Computed values

r²SCAN predicts that MgAu10 (space group C2/m) has a mean interband ε2 from 800 to 2500 nm of 37. r2SCAN+rVV10 predicts that a film of Ti5Si4 (001) [P4_12_12] on Au (100) [Fm-3m] has a work of separation of 3.15 J/m², a shortest distance across of 2.40 Å and a contact potential of -0.78 eV. r²SCAN predicts that Ta5NiRu6 (space group Immm) has an interband ε2 (0.5 eV) of 48, an interband ε2 (0.75 eV) of 41, an interband ε2 (1 eV) of 30, an interband ε2 (1.25 eV) of 28, an interband ε2 (1.5 eV) of 27 and an interband ε2 (2 eV) of 30. r2SCAN shifted to the HSE06 gap gives Li5TcN4 (space group Pmmn) an onset of direct absorption at 1 per μm of 3.60 eV, a calculated onset above band gap of 0.26 eV, an onset of direct absorption at 10 per μm of 3.77 eV, a direct absorption at 589 nm of 0.00 per μm and an efficiency of an ideal solar cell 0.5 μm thick by direct absorption of 0.9 %. HSE06 + spin-orbit coupling gives holes in Ba4Ti3O10 (space group I4/mmm) a Seebeck coefficient at 600 K (doping 1e+18 per cm³) of 792 μV/K, a Seebeck coefficient at 600 K (doping 1e+19 per cm³) of 594 μV/K, a Seebeck coefficient at 600 K (doping 1e+20 per cm³) of 398 μV/K and a Seebeck coefficient at 600 K (doping 1e+21 per cm³) of 215 μV/K. r²SCAN gives La3Ni4Al7 (space group C2/m) an electrons per atom (filled shells, Al 3p) of 2.2 and a band centre from the Fermi level (filled shells, Al 3p) of -3.00 eV. r2SCAN with HSE06's shift predicts that a-In0.46Sn0.29Ga0.25O1.65 (remark: a learned potential made the glass) has a refractive index at 633 nm of 2.059. r2SCAN+U+rVV10 gives FeF4 (space group P2_1/c) a hole density of states mass of 11 m_e, an effective density of valence states at 300 K of 8.6e+20 per cm³ and a distance to the next valence band of its spin of 0.00 eV. r²SCAN gives Ba2MgAu6Al (space group R-3m) a wavelength (dip in reflectance) of 580 nm and a reflectance (dip in reflectance) of 56 %. r²SCAN predicts that CaLa2Ni9 (space group R-3m) has a magnetic moment of 0.15 μB/atom. r2SCAN+rVV10 predicts that C15H12N2O3 (space group P2_1) has a bulk over shear modulus of 2.14, a longitudinal sound speed of 3.56 km/s, a transverse sound speed of 1.91 km/s, a mean sound speed of 2.13 km/s, a Debye temperature of 296 K and a minimum lattice thermal conductivity of 0.89 W/(m K). r²SCAN gives ZnSn(SO4)3 (space group R3c) (remark: has imaginary modes) a most imaginary phonon frequency of -56 cm-1 and a highest phonon frequency of 1364 cm-1. r²SCAN gives NbB2 (space group I4_1/amd) a mean Bader charge (Nb) of 1.44 e and a mean Bader charge (B) of -0.72 e. r2SCAN+rVV10 gives BeMoO4 (space group I-4) a volume of 16.9 Å³/atom. r2SCAN+rVV10 predicts that YSb3 (space group Pmm2) has a resistivity times mean free path along worst axis of 643 ×10⁻¹⁶ Ω m². HSE gives Rb4MnBr7 (space group C2/m) a sizes of the largest moments within atomic spheres (Mn) of 3.98 μB.